Computed values

With r2SCAN+rVV10, we obtain for AuCsSe3 [C2/c, monoclinic] a unit-cell volume of 620.8 Å³ and a number of formula units Z of 4.
With DFT (PBE), we obtain for Si7Ge3CSn3 [Cm, monoclinic] a unit cell volume (28 atoms) of 624.8 Å³ and a volume per atom of 22.32 Å³.
Calculations on Hf2S4Br3Cl [P1, triclinic] with r2SCAN+D3(BJ) yield a unit-cell volume of 254.3 Å³ and a number of atoms in the cell of 10.
Calculations on Sr2PtGeN [P21/m] with r2SCAN meta-GGA yield a unit cell volume of 231.0 Å³, a number of formula units Z of 2 and a volume per atom of 23.10 Å³.
Calculations on Cr6ZrP4 [P-6m2, hexagonal] with SevenNet-l3i5 (machine-learned potential) yield a conventional cell volume of 139.1 Å³ and a number of atoms in the cell of 11.
With MACE-MPA-0 (machine-learned potential), we obtain for Ni2YbSi2 [I4/mmm, tetragonal] a unit cell volume (10 atoms) of 152.0 Å³.
Calculations on MoNa2Te4O12 [C2/c, monoclinic] with r2SCAN meta-GGA yield a volume of the conventional unit cell of 1103 Å³, a number of formula units Z of 4 and a volume per atom of 14.51 Å³.
Calculations on Ni4Mg4Pu3 [Immm, orthorhombic] with r2SCAN meta-GGA yield a unit cell volume (22 atoms) of 445.1 Å³.
With rVV10, we obtain for 1T-TiSe2 [P-3m1] a unit-cell volume (3 atoms) of 67.20 Å³ and a volume per atom of 22.40 Å³.
Calculations on Al2NiTa [P4/mmm, tetragonal] with DFT (PBEsol) yield a conventional cell volume of 55.92 Å³ and a number of atoms in the cell of 4.
Calculations on ordered Ga0.25Al0.75Sb [Pmm2, orthorhombic] with r2SCAN meta-GGA yield a unit-cell volume (8 atoms) of 226.0 Å³.
Calculations on Al2Co3Mo [P4/mmm, tetragonal] with EAM (force field) (remark: doubtful: it relaxed to a cell whose proportions differ from the given one's by over 8%) yield a conventional cell volume of 82.86 Å³ and a number of formula units Z of 1.
With r2SCAN meta-GGA, we obtain for AcNi2Sb2 [P4mm] a unit cell volume of 348.9 Å³ and a number of atoms in the cell of 15.
Calculations on RhLa4Ge [P2_1/m, monoclinic] with r2SCAN meta-GGA yield a volume of the unit cell of 368.8 Å³, a number of formula units Z of 2 and a volume per atom of 30.73 Å³.
Calculations on PdBa2Te [R-3m, rhombohedral] with rMS-RPBEl yield a cell volume (hexagonal axes) of 487.1 Å³ and a number of formula units Z of 3.
With r2SCAN+D3(BJ), we obtain for Hg5SeTe4 [I-4] a unit cell volume of 672.1 Å³, a number of formula units Z of 2 and a volume per atom of 33.60 Å³.
Calculations on HfTi3O8 [Immm] with TPSS yield a unit cell volume of 266.8 Å³, a number of formula units Z of 2 and a volume per atom of 11.12 Å³.
Calculations on ZnIr3Gd2 [R-3m, rhombohedral] with r2SCAN meta-GGA yield a conventional cell volume (hexagonal axes) of 323.8 Å³ and a number of formula units Z of 3.
Calculations on ZnHf [P4/nmm, tetragonal] with DFT (PBEsol) yield a conventional cell volume of 70.43 Å³ and a number of atoms in the cell of 4.
Calculations on gallium monoarsenide (GaAs) with r2SCAN meta-GGA yield a cell volume V (Z = 4) of 181.9 Å³.
Calculations on Ca3SbO [Pm-3m, cubic] with r2SCAN meta-GGA yield a volume of the unit cell (Z = 1) of 109.4 Å³.
Calculations on Ni2MoSi3 [R3m, rhombohedral] with r2SCAN meta-GGA yield a unit cell volume (hexagonal axes) of 245.1 Å³ and a number of atoms in the cell of 18.
With r2SCAN meta-GGA, we obtain for AgLaO2 [R-3m, rhombohedral] a volume of the conventional unit cell (hexagonal axes, Z = 3) of 233.3 Å³ and a volume per atom of 19.44 Å³.
With DFT (PBEsol), we obtain for Ca3VCAs2 [P-6m2] a volume of the unit cell (7 atoms) of 151.9 Å³.
Calculations on ZnLaO2 [P4/mmm, tetragonal] with r2SCAN meta-GGA yield a conventional cell volume of 55.50 Å³, a number of atoms in the cell of 4 and a volume per atom of 13.88 Å³.
Calculations on Mo3Nb2 [C2/m, monoclinic] with r2SCAN meta-GGA yield a unit-cell volume (Z = 2) of 164.9 Å³ and a volume per atom of 16.49 Å³.
With PET-OMat-S (machine-learned potential), we obtain for Mg6W [Fm-3m, cubic] a conventional cell volume of 610.6 Å³ and a number of atoms in the cell of 28.
Calculations on Sr2WTeO8 [I-4] with LAK yield a unit-cell volume of 361.2 Å³, a number of atoms in the cell of 24 and a volume per atom of 15.05 Å³.
Calculations on U2BC [C2/m, monoclinic] with r2SCAN meta-GGA yield a unit cell volume (Z = 4) of 221.9 Å³.
Calculations on Li2GaBS4 [I-4] with r2SCAN meta-GGA yield a unit cell volume (16 atoms) of 278.6 Å³.
Calculations on Ir2Si [Fm-3m] with LAK yield a cell volume V of 180.7 Å³ and a number of atoms in the cell of 12.
Calculations on CaCl2-type calcium dibromide [Pnnm, orthorhombic] with vdW-DF3-opt2 yield a unit cell volume of 191.0 Å³, a number of atoms in the cell of 6 and a volume per atom of 31.84 Å³.